Sr2CaMoO6 (C2/m); r²SCAN + spin-orbit coupling; spin-splitting energy ΔE (VB): 0.00 meV; valence-band spin-splitting strength α_v: 0.00 eV Å; spin-splitting energy ΔE (CB): 0.00 meV; SOC-induced spin-splitting parameter α (conduction band): 0.00 eV Å
As2CaLi4 (R-3m, No. 166); r²SCAN; E_f: -1.0 eV per atom
Cd3S2Te2Zn(11-20) (P3m1, No. 156), 6.4 Å slab; PBEsol+D3(BJ); E_vac − E_CBM: 3.9 eV
Sc6CuAl5 (Cmmm); r²SCAN; N(E_F): 0.51 per eV per atom
InO3Pr perovskite; r²SCAN; elastic constant C11: 264 GPa; elastic constant C12: 126 GPa; elastic constant C13: 132 GPa; elastic constant C22: 215 GPa; elastic constant C23: 115 GPa; elastic constant C33: 249 GPa
MoO8P2Sr (P-1, No. 2); r²SCAN+U; P–O nearest-neighbor distance: 1.50 angstrom; Mo–O nearest-neighbor distance: 1.95 angstrom; Sr–O nearest-neighbor distance: 2.40 angstrom
Ac2HfO6Sr (R3, No. 146); HSE; computed E_g: 5.2 eV
Ba2CuRh (R3m, No. 160); r²SCAN+rVV10; shear modulus μ: 6.4 GPa; modulus of elasticity in tension: 17.5 GPa; Poisson coefficient: 0.37; ρ: 5.31 g/cm^3; bulk modulus B: 19.6 GPa; elastic anisotropy index Aᵁ: 18
As2CeRa (R-3m, No. 166); r²SCAN; r2SCAN gap without SOC: 0.73 eV
CaO6V2 (C2/m, No. 12); HSE; computed direct band gap: 4.17 eV
AgCd2GaS4 (I-42m), Ga on Cd's site; r²SCAN with HSE06 band edges; (0/+1) defect level above the top of the valence band: 2.07 eV; (0/+1) defect level below the bottom of the conduction band: 0.03 eV
Bi2Sn (C2/m, No. 12); r²SCAN+rVV10; real part ε_1 of the complex permittivity for 633 nm light: -36; imaginary part of the relative permittivity at 633 nm: 6.1
ScIn3S6 (R3); r²SCAN; hole eff. mass (ab plane): 1.4 mₑ; c-axis hole effective mass: 1.4 mₑ
N8Sm3Tb5 (R-3m, No. 166); r²SCAN; energy separation between the two highest valence bands: 0.00 eV
Cs2P2Si (Ibam, No. 72); r²SCAN+rVV10 and r²SCAN; strongest infrared line wavenumber: 414 cm^-1; maximum IR mode intensity: 1225 km/mol; summed IR intensity ΣI_IR: 1783 km/mol; wavenumber of the highest-lying longitudinal polar phonon: 482 cm^-1
B3CrMn (Cmcm, No. 63); r²SCAN; elastic constant C44: 236 GPa; elastic constant C55: 185 GPa; elastic constant C66: 177 GPa
CaTeO4 (Pbcn); r²SCAN; wavenumber of the highest-lying longitudinal polar phonon: 803 cm^-1
K0.5Na0.5Ta0.25Nb0.75O3–LaAl0.5Sc0.5O3 heterointerface, (001) orientation, at the in-plane lattice constant of BaTiO3; a dielectric-dependent hybrid + spin-orbit coupling; VBM of K0.5Na0.5Ta0.25Nb0.75O3 relative to LaAl0.5Sc0.5O3: 0.106 eV; computed energy gap of K0.5Na0.5Ta0.25Nb0.75O3: 3.08 eV; computed energy gap of LaAl0.5Sc0.5O3: 6.23 eV
Au2F8Sr (I422, No. 97), temp. 300 K; r²SCAN; median mean free path of heat-carrying phonons: 19 nm; median speed of heat-carrying phonons: 1.5 km/s; thermal-conductivity-weighted median phonon lifetime: 12 ps
rhombohedral Br3Cr, temp. 600 K; r²SCAN+U+rVV10; phononic part of the thermal conductivity for heat flow along the crystallographic a axis: 2.7 W/m-K; b-axis lattice thermal conductivity: 2.7 W/m-K; lattice thermal conductivity along [001]: 0.41 W/m-K
VPd6In (P4/mmm), (101) surface, ending in half a plane of Pd over Pd and VPd; r²SCAN; work function: 4.4 eV
CuInMgRh (F-43m, No. 216); r²SCAN; elastic constant C11: 137 GPa; elastic constant C12: 116 GPa; elastic constant C44: 76.9 GPa
C2HfIn2Ti3 (P3m1, No. 156); r²SCAN; plasma energy: 3.69 eV; square root of the mean-square Fermi velocity: 5.51 ×10⁵ m/s; ρ_0 × λ: 20.3 ×10⁻¹⁶ Ω m²; minimum plasma frequency: 1.73 eV; maximum plasma frequency: 4.35 eV; resistivity scaling figure of merit ρλ for the best axis: 14.7 ×10⁻¹⁶ Ω m²
SnTaNbO6 (P-31c); r²SCAN; E_f: -2.6 eV per atom
RaS2Zn (Cmcm, No. 63); r²SCAN+rVV10; hull distance: 15 meV/atom; cohesive energy: 4.01 eV per atom; ρ: 5.76 g/cm^3; energy of formation including the spin-orbit interaction: -1.635 eV per atom
CGaSc2Ti (P4/mmm, No. 123); PET-OMat-S (machine-learned potential) (remark: without LO-TO splitting); highest Γ-point phonon frequency: 586 cm^-1
Ag2SnY2 (P2/m, No. 10); HSE; computed E_g: 0.0 eV
Sr3CuSn3 (P-1), Ba substituting for Sr (14-fold site), 1 in 12; r²SCAN+D3(BJ)-ATM; D(E) averaged from about 0.4 eV below to about 0.4 eV above E_F: 0.323 states/eV per atom
KNaGdNbO5 (P4/nmm); r²SCAN; lattice vibrational free energy at 50 K: 57 meV/atom; lattice vibrational free energy at 100 K: 55 meV/atom; lattice vibrational free energy at 200 K: 43 meV/atom; lattice vibrational free energy at 298 K: 22 meV/atom; lattice vibrational free energy at 600 K: -79 meV/atom; lattice vibrational free energy at 1000 K: -269 meV/atom
O6SrTeV (P312, No. 149); r²SCAN; shear modulus μ: 44.5 GPa; modulus of elasticity in tension: 117 GPa; Poisson coefficient: 0.31; ρ: 4.87 g/cm^3; bulk modulus B: 92.4 GPa; elastic anisotropy index Aᵁ: 1.7
F6I2Tl3U (C2/m, No. 12); r²SCAN+U shifted to the HSE06 gap; computed absorption onset energy minus bandgap: 0.63 eV; optical absorption edge at 10 μm⁻¹ (direct transitions only): 3.91 eV; direct optical absorption coefficient α at λ = 589 nm: 0.14 per μm; ideal solar conversion efficiency of a 0.5 micron thick PV cell without phonon-assisted absorption: 9.7 %
CoPd (R-3m, No. 166); r²SCAN; Fermi-level DOS projected onto Co 3d orbitals (per eV per Co atom): 1.32; Fermi-level DOS projected onto Pd 4d orbitals (per eV per Pd atom): 0.59